compound; symmetry; system; method; result
CuAsTeO6; P-31c; -; r2SCAN; "constant-volume heat capacity (Cv, 50 K) 32.4 J/(mol K); constant-volume heat capacity (Cv, 100 K) 66.6 J/(mol K); constant-volume heat capacity (Cv, 200 K) 129.6 J/(mol K); constant-volume heat capacity (Cv, 298 K) 167.4 J/(mol K); constant-volume heat capacity (Cv, 600 K) 207.0 J/(mol K); constant-volume heat capacity (Cv, 1000 K) 217.8 J/(mol K)"
ordered Ba0.5Sr0.5Mg0.5Zn0.5; P4mm, No. 99; -; r2SCAN; "energy above hull (E_hull) 45 meV per atom; E_coh 1.86 eV/atom; D(E_F) 0.68 per eV per atom; unrenormalized Sommerfeld coefficient γ_0 3.20 mJ/(mol K²); density 3.73 g/cc"
CuNi6Ti5; Immm, No. 71; -; PBEsol+DMFT; electronic heat capacity coefficient 33.92 mJ/(mol K²)
S3SnZr; Pnma, No. 62; -; r²SCAN+rVV10; "vibrational entropy at 50 K 22.0 J/(mol K); vibrational entropy at 100 K 57.5 J/(mol K); vibrational entropy at 200 K 118.5 J/(mol K); vibrational entropy at 298 K 162.5 J/(mol K); vibrational entropy at 600 K 245.5 J/(mol K); vibrational entropy at 1000 K 308.5 J/(mol K)"
AsBa6S4; Cmcm, No. 63; -; r²SCAN+rVV10; "energy above hull (E_hull) 37 meV per atom; E_coh 4.67 eV/atom; D(E_F) 0.18 per eV per atom; unrenormalized Sommerfeld coefficient γ_0 4.6 mJ/(mol K²); density 4.44 g/cc"
PtScTaO6; P42nm; -; r2SCAN; "constant-volume heat capacity (Cv, 50 K) 20.7 J/(mol K); constant-volume heat capacity (Cv, 100 K) 62.1 J/(mol K); constant-volume heat capacity (Cv, 200 K) 127.8 J/(mol K); constant-volume heat capacity (Cv, 298 K) 165.6 J/(mol K); constant-volume heat capacity (Cv, 600 K) 206.1 J/(mol K); constant-volume heat capacity (Cv, 1000 K) 217.8 J/(mol K)"
Mn2NRu; R3m, No. 160; -; r2SCAN; "energy above hull (E_hull) 101 meV per atom; E_coh 4.68 eV/atom; D(E_F) 0.57 per eV per atom; unrenormalized Sommerfeld coefficient γ_0 5.32 mJ/(mol K²); density 8.34 g/cc"
CF2Ti2 MXene; -; nanosheet, N = 2 layers; PBEsol+DMFT; electronic heat capacity coefficient 6.300 mJ/(mol K²)